[r²SCAN] PtNiV [No. 44]: 3d-projected local density of states at the Fermi level per eV per vanadium atom = 1.19, 3d-projected local density of states at the Fermi level per eV per nickel atom = 0.67, 5d-projected local density of states at the Fermi level per eV per platinum atom = 0.27
[r²SCAN] InMgRbO3 [No. 63]: enthalpy of formation = -2.08 eV per atom
[r²SCAN] BiLu3O3 [No. 12]: per cent change in a-axis length for a unit-cell volume change of 1 per cent = 0.36, Δb/b (%) per 1% ΔV/V = 0.19, percentage change in lattice constant c for a volume change of 1% = 0.41
[G0W0 with spin-orbit coupling] BeZnS2 [No. 115]: computed band gap E_g = 4.62 eV
[r²SCAN+U] RuMnBa2O6 [No. 139]: shortest Mn–O distance = 1.94 angstrom, shortest Ru–O distance = 1.95 angstrom, shortest Ba–O distance = 2.77 angstrom
[r²SCAN+rVV10] amorphous Hf46La39Zr15 oxide (remark: a learned potential made the glass; this method failed its lab check; its conductivities tend to be low): vibrational thermal conductivity at 100 K in the Allen–Feldman model = 0.406 W m⁻¹ K⁻¹, vibrational thermal conductivity at 150 K in the Allen–Feldman model = 0.550 W m⁻¹ K⁻¹, vibrational thermal conductivity at 200 K in the Allen–Feldman model = 0.654 W m⁻¹ K⁻¹, vibrational thermal conductivity at 250 K in the Allen–Feldman model = 0.727 W m⁻¹ K⁻¹, vibrational thermal conductivity at 400 K in the Allen–Feldman model = 0.837 W m⁻¹ K⁻¹, vibrational thermal conductivity at 500 K in the Allen–Feldman model = 0.869 W m⁻¹ K⁻¹
[PBEsol] InGaAl2P2SbAs [Cm]: compression modulus = 66 GPa
[r²SCAN] rock-salt LaO [No. 225]: ρ_calc = 7.54 g/cc, cohesive energy E_c = 6.44 eV per atom, electronic DOS g(E_F) = 0.52 per eV per atom
[TPSS] Hf2SnSb3 [P-4m2], +0.75% biaxial strain in the (100) plane: computed band gap E_g = 0.00 eV
[r²SCAN+SOC] CuLaOSe [No. 129]: thermopower S (undoped, T = 900 K) = -361 uV/K
[r²SCAN] MnLi3N2 [No. 63]: electric field gradient V_zz at Mn = 4.54 ×10²¹ V/m², Mn quadrupolar asymmetry parameter η_Q = 0.11, size of the Mn NMR quadrupolar coupling C_Q = 36.2 MHz, highest Mn NQR frequency = 10.8 MHz
[HSE06] a-La20Al20O60, Cu interstitial (Cu(i)), average over sites (remark: this method failed its lab check; a learned potential made the glass): trap depth E_c − E_t (+2/+3) = 4.75 eV, trap level E_t − E_v (+1/+2) = 1.67 eV, trap depth E_c − E_t (+1/+2) = 3.59 eV, trap level E_t − E_v (0/+1) = 4.29 eV, trap depth E_c − E_t (0/+1) = 0.98 eV